First-principles data

Formula, Space group, Case, Method, Remark, Result, experimental value
GaBPSb, P3m1, -, RPBE, -, computed bandgap energy 0.7 eV, -
Ga4P3SCl, Pmn21, -, r2SCAN+D4, -, computed bandgap energy 2.1 eV, -
CeRu2P2, I4/mmm, -, DFT-r2SCAN, -, crystal density 8.31 g/cm^3; atomization energy per atom 5.78 eV/atom; DOS at E_F 0.608 per eV per atom, -
monoclinic Cu2SiS3, Cc, no spin, DFT-r2SCAN, -, crystal density 3.99 g/cm^3; atomization energy per atom 4.10 eV/atom, "Cu2SiS3 (low-temperature, Cc): density 3.63 g/cm³"
Hf2TaC2N, "P-3m1, #164", -, DFT-r2SCAN, -, bulk modulus B 283 GPa, -
CuPt-type In0.5Ga0.5As, -, -, r2SCAN+rVV10, -, crystal density 5.49 g/cm^3; formation energy ΔE_cp relative to the most competing phases 34 meV/atom; atomization energy per atom 3.32 eV/atom, -
PdTe2, P-3m1, "+1.6% biaxial strain in the (0001) plane, other dimensions held", DFT-PBEsol, -, ⟨d_NN⟩ 2.717 angstrom; shortest Te nearest-neighbour distance 2.717 angstrom; largest Te–ligand distance in the first coordination shell 2.717 angstrom, -
wurtzite cadmium sulfide, -, -, DFT-PBEsol, -, bulk modulus B 62 GPa, bulk modulus 64.3 GPa
ordered Ti0.5Zr0.5N, "R-3m, #166", "neutral titanium-on-zirconium antisite defect, supercell size: 28 atoms", DFT-PBE, -, DOS near E_F (about ±0.4 eV) 0.427 states/eV per atom, -
LaCd2, "P6/mmm, #191", -, DFT-r2SCAN, -, Fermi-surface variation of the superconducting energy gap Δ calculated with r2SCAN 51 %; ξ_clean (r²SCAN) 95 nm; clean-limit London penetration depth (r2SCAN) 60 nm; r2SCAN product λ⟨ω²⟩ of EPC constant and mean square phonon frequency 59 meV²; ω_log (r2SCAN) 6.8 meV; thermodynamic critical field H_c at 0 K 43 mT, -
MnSn2F6, P1, -, DFT-r2SCAN, -, "maximum magnetic moment on an individual atom 4.18 μ_B; magnetisation μ_0M 0.00 T; lowest energy among non-FM spin configurations, referenced to FM -17 meV per magnetic atom", -
B2 RhGa, -, -, DFT-r2SCAN, -, crystal density 10.59 g/cm^3; atomization energy per atom 4.87 eV/atom; DOS at E_F 0.30 per eV per atom, -
Cs2Mg(SeO3)2, R-3m, -, DFT-HSE06, -, computed E_g^dir 6.03 eV, -
Cs2Fe3As4, "Ibam, #72", -, DFT-r2SCAN, -, total magnetic moment per atom 0.0 μB/atom, -
PbPdF6, R-3m, -, DFT-HSE06, -, volume 14 A^3/atom, -
LaNi2B2N, "I4/mmm, #139", -, DFT-r2SCAN, -, heat of formation -0.8 eV/atom, -
Zn2GeSe4, "I-4, #82", -, "r2SCAN+rVV10, with polar phonons by Feynman's polaron", -, phonon-renormalised electron mass (Fröhlich polaron) 0.175 m_e, -
HfWN2, "P-6m2, #187", -, PET-OMat-S (machine-learned potential), -, softest optical mode frequency at q = 0 (negative if unstable) 126.7 1/cm, -
RbVO2(OH)2, "Fdd2, #43", -, DFT-r2SCAN, -, self-trapping energy of the electron polaron 1.39 eV; depth of the electron polaron state below the conduction band minimum 3.45 eV; depth of the small electron polaron state localised on vanadium 3.45 eV, -
Sc2TaNbO8, "C2, #5", -, DFT (LDA), doubtful, directionally averaged hole effective mass (harmonic mean) 2.198 m_e, -
TiSe2, -, sheet, DFT-r2SCAN, -, work function 5.4 eV, -
CmB3C3, "Pm-3n, #223", -, DFT-r2SCAN, -, crystal density 9.15 g/cm^3; formation energy ΔE_cp relative to the most competing phases 318 meV/atom; atomization energy per atom 6.51 eV/atom, -
ordered Ge0.2Si0.8C, "Imm2, #44", -, PBE+D3(BJ), -, computed maximum gap around the Fermi energy 1.544 eV; computed E_LUMO − E_HOMO 1.544 eV, -
NaCaBe4As4, Cmmm, -, r2SCAN+rVV10, -, photon-energy span of the optically clear window above the lowest-lying plasmon mode 1.35 eV; spectral bandwidth of optical hyperbolicity 1.43 eV; chroma 14; lightness L* 48; CIELAB a* -3; b* value -14, -
HfSSe, -, isolated sheet, GLLB-SC, -, computed minimum direct energy gap 2.574 eV, -
Na2Ca2Br3Cl3, "R3, #146", -, DFT-r2SCAN, -, crystal density 2.74 g/cm^3; formation energy ΔE_cp relative to the most competing phases 19 meV/atom; atomization energy per atom 3.70 eV/atom, -
Nb2ZrC3, "P-3m1, #164", cell parameters taken from Hf2ZrC3, DFT-r2SCAN, -, "DOS near E_F (about ±0.2 eV) 0.300 states/eV per atom; ħω_p (directional average) 5.067 eV; Drude plasma frequency for light polarized in the basal plane 5.265 eV; Drude plasma energy ħω_p along the c axis 4.646 eV; bulk resistivity × MFP, directional mean 12.69 10⁻¹⁶ Ω m²; product of resistivity and electron mean free path in the ab plane 11.88 10⁻¹⁶ Ω m²", -
CdPb3Te4, "Pm-3m, #221", (001) in-plane biaxial strain of +0.8%, PET-OMAD-S (machine-learned potential), -, volume 32 A^3/atom, -
MgInN, P-3m1, -, r2SCAN+rVV10, -, spectral bandwidth of optical hyperbolicity 1.24 eV; chroma 12; lightness L* 79; CIELAB a* 1; b* value 12; minimum plasma energy over polarizations 2.65 eV, -
NaLiTa2O6, "R3, #146", -, MACE-MPA-0 (machine-learned potential), -, G_H 70.68 GPa; Young's modulus (Voigt–Reuss–Hill average) 172.7 GPa; c11 200.6 GPa; c12 40.99 GPa; c13 60.74 GPa; c33 206.3 GPa, -
NiAs-type magnesium telluride, -, -, DFT-PBEsol, -, G_H 23.42 GPa; Young's modulus (Voigt–Reuss–Hill average) 60.82 GPa; energy relative to wurtzite -18.29 meV/atom, -
rock-salt lead sulfide, -, NaCl-type starting structure, DFT-PBEsol, -, G_H 33.26 GPa; Young's modulus (Voigt–Reuss–Hill average) 84.30 GPa; c11 149.4 GPa; c12 15.91 GPa; c44 20.02 GPa; Poisson's ratio (Hill) 0.267, "shear modulus 32.6 GPa (galena, isotropic mean value for mineral), Young's modulus 83.3 GPa (galena), C11 127 GPa (galena, single crystal, 298 K), C12 29.8 GPa (galena, single crystal, 298 K), C44 24.8 GPa (galena, single crystal, 298 K), Poisson's ratio 0.27 (cubic, polycrystal, 293 K)"